We ran r2SCAN with HSE06 band edges on interstitial La in La3InO6 (space group Cmc21) (in the growth that favours it most) (remark: further charges may be stable) and found that its formation energy (charge +3, Fermi level at VBM) is -4.69 eV, its formation energy (charge +2, Fermi level at VBM) is -1.49 eV and its formation energy (charge +1, Fermi level at VBM) is 1.14 eV.
When Se on Te's site in zinc-blende CdTe (space group F-43m) (in the growth that favours it most) is calculated with r2SCAN+rVV10 with HSE06 band edges, the formation energy (charge 0, Fermi level at VBM) is 0.09 eV.
We ran r2SCAN with HSE06 band edges on F on O's site in Sr6CaZr(BO3)6 (space group R-3) (site 18f at 0.01 0.26 0.19, in the growth that favours it most) (remark: further charges may be stable) and found that its formation energy (charge +1, Fermi level at VBM) is -2.56 eV.
We ran r2SCAN with HSE06 band edges on Ge at the P position (Ge_P) in Al₂Ca₅P₆ (space group Pbam) (4h site at (0.01, 0.41, 0.5), under the most favorable growth conditions for the defect) and found that its formation energy (charge +1, Fermi level at VBM) is 0.68 eV, its formation energy (charge 0, Fermi level at VBM) is 0.87 eV and its formation energy (charge -1, Fermi level at VBM) is 1.54 eV.
When a native O interstitial (Oᵢ) in γ-O₇Si₂Y₂ (growth conditions giving the lowest defect formation energy) is calculated with r2SCAN with HSE06 band edges, the formation energy (charge +2, Fermi level at VBM) is 0.52 eV, the formation energy (charge +1, Fermi level at VBM) is 1.32 eV, the formation energy (charge 0, Fermi level at VBM) is 2.25 eV, the formation energy (charge -1, Fermi level at VBM) is 5.21 eV and the formation energy (charge -2, Fermi level at VBM) is 7.94 eV.
We ran r2SCAN+rVV10 with HSE06 band edges on C at the As position (C_As) in As₂Ba₂Mg (space group Cmc2₁) (Wyckoff 4a (0, 0.17, 0.71), at the chemical potential limit that most favors the defect) and found that its formation energy (charge +1, Fermi level at VBM) is 2.31 eV, its formation energy (charge 0, Fermi level at VBM) is 2.36 eV and its formation energy (charge -1, Fermi level at VBM) is 3.22 eV.
We ran r2SCAN with HSE06 band edges on a native Rb interstitial (Rbᵢ) in HO₄RbS (space group Pc) (growth conditions giving the lowest defect formation energy) (remark: further charges may be stable) and found that its formation energy (charge 0, Fermi level at VBM) is 3.47 eV.
We ran r2SCAN with HSE06 band edges on Nd on Pb's site in PbB4O7 (space group Pmn21) (in the growth that favours it most) (remark: further charges may be stable) and found that its formation energy (charge +1, Fermi level at VBM) is -3.04 eV and its formation energy (charge 0, Fermi level at VBM) is 1.92 eV.
When Mn on Y's site in SrYF5 (space group C2/c) (in the growth that favours it most) is calculated with r2SCAN with HSE06 band edges, the formation energy (charge +3, Fermi level at VBM) is -3.17 eV, the formation energy (charge +1, Fermi level at VBM) is -2.01 eV, the formation energy (charge -1, Fermi level at VBM) is 4.89 eV and the formation energy (charge -2, Fermi level at VBM) is 14.31 eV.
We ran r2SCAN with HSE06 band edges on Fe at the Ti position (Fe_Ti) in Ba₄N₄Ti (space group P1̄) (in equilibrium with the host's decomposition products) (remark: further charges may be stable) and found that its formation energy (charge -3, Fermi level at VBM) is 6.43 eV.
We ran r2SCAN with HSE06 band edges on Al on Zn's site in 6H-ZnS (space group P63mc) (site 2b at 1/3 2/3 0.17, in the growth that favours it most) and found that its formation energy (charge +1, Fermi level at VBM) is -2.02 eV, its formation energy (charge 0, Fermi level at VBM) is 1.33 eV and its formation energy (charge -1, Fermi level at VBM) is 5.19 eV.
When interstitial H (Hᵢ) in Ga₇Se₁₀ (space group R32) (growth conditions giving the lowest defect formation energy) is calculated with r2SCAN+rVV10 with HSE06 band edges, the formation energy (charge +1, Fermi level at VBM) is 0.09 eV, the formation energy (charge 0, Fermi level at VBM) is 2.15 eV and the formation energy (charge -1, Fermi level at VBM) is 3.83 eV.
We ran r2SCAN+rVV10 with HSE06 band edges on N at the Te position (N_Te) in CdTe₄Zn₃ (space group P4̄3m) (growth conditions giving the lowest defect formation energy) and found that its formation energy (charge 0, Fermi level at VBM) is 2.85 eV and its formation energy (charge -1, Fermi level at VBM) is 2.93 eV.
When a missing Mg atom (Va_Mg) in columbite-type MgO₆V₂ (growth conditions giving the lowest defect formation energy) is calculated with r2SCAN with HSE06 band edges, the formation energy (charge +4, Fermi level at VBM) is -0.63 eV, the formation energy (charge +3, Fermi level at VBM) is -0.06 eV, the formation energy (charge +2, Fermi level at VBM) is 0.75 eV, the formation energy (charge +1, Fermi level at VBM) is 2.18 eV, the formation energy (charge 0, Fermi level at VBM) is 3.93 eV and the formation energy (charge -2, Fermi level at VBM) is 5.69 eV.
When C at the N position (C_N) in wurtzite AlN (space group P6₃mc) (growth conditions giving the lowest defect formation energy) is calculated with r2SCAN with HSE06 band edges, the formation energy (charge +3, Fermi level at VBM) is 1.21 eV, the formation energy (charge +2, Fermi level at VBM) is 1.61 eV, the formation energy (charge +1, Fermi level at VBM) is 1.31 eV, the formation energy (charge 0, Fermi level at VBM) is 2.19 eV and the formation energy (charge -1, Fermi level at VBM) is 4.09 eV.
When Zn on the S site (Zn_S) in S₄Sc₂Zn (space group Fd3̄m) (growth conditions giving the lowest defect formation energy) is calculated with r2SCAN with HSE06 band edges, the formation energy (charge +2, Fermi level at VBM) is -0.77 eV, the formation energy (charge +1, Fermi level at VBM) is 0.72 eV and the formation energy (charge 0, Fermi level at VBM) is 2.28 eV.
We ran r2SCAN+rVV10 with HSE06 band edges on a native Tl interstitial (Tlᵢ) in LuTe₂Tl (space group R3̄m) (growth conditions giving the lowest defect formation energy) and found that its formation energy (charge +1, Fermi level at VBM) is 1.61 eV and its formation energy (charge 0, Fermi level at VBM) is 2.38 eV.
We ran r2SCAN with HSE06 band edges on Ca at the La position (Ca_La) in HLaPo (space group P6̄m2) (growth conditions giving the lowest defect formation energy) (remark: further charges may be stable) and found that its formation energy (charge +1, Fermi level at VBM) is 0.87 eV and its formation energy (charge -1, Fermi level at VBM) is 2.75 eV.
When Zn on Be's site in Zn3BeSe4 (space group P-43m) (in the growth that favours it most) is calculated with r2SCAN with HSE06 band edges, the formation energy (charge 0, Fermi level at VBM) is -0.10 eV.
When interstitial O in tetragonal SrHfO3 (space group I4/mcm) (in the growth that favours it most) is calculated with r2SCAN with HSE06 band edges (remark: further charges may be stable; The perfect crystal gains by a distortion that a defect or a carrier set off in another calculation, so it is probably unstable at 0 K, and these numbers are for the undistorted form), the formation energy (charge +2, Fermi level at VBM) is 1.26 eV, the formation energy (charge 0, Fermi level at VBM) is 2.08 eV, the formation energy (charge -1, Fermi level at VBM) is 4.57 eV and the formation energy (charge -2, Fermi level at VBM) is 7.05 eV.
When Cl at the O position (Cl_O) in FO₅SeSrV (space group Pbca) (8c site (0.13, 0.61, 0.39), most favorable growth conditions for this defect) is calculated with r2SCAN with HSE06 band edges, the formation energy (charge +1, Fermi level at VBM) is -0.86 eV, the formation energy (charge 0, Fermi level at VBM) is 2.23 eV and the formation energy (charge -1, Fermi level at VBM) is 5.74 eV.
We ran r2SCAN with HSE06 band edges on Ni on Sc's site in Y3ScO6 (space group Cmc21) (in the growth that favours it most) and found that its formation energy (charge -3, Fermi level at VBM) is 10.92 eV.
We ran r2SCAN+rVV10 with HSE06 band edges on a missing Po atom (v_Po) in CsPo₂Sb (space group P2₁/c) (at (0.14, 0.76, 0.54), Wyckoff 4e, for the growth condition that minimizes the defect's E_f) and found that its formation energy (charge +2, Fermi level at VBM) is 0.02 eV.
We ran r2SCAN with HSE06 band edges on Al at the Mg position (Al_Mg) in MgNa₂O₁₂Si₅ pyroxene (growth conditions giving the lowest defect formation energy) (remark: further charges may be stable) and found that its formation energy (charge +1, Fermi level at VBM) is -3.15 eV and its formation energy (charge -1, Fermi level at VBM) is 10.56 eV.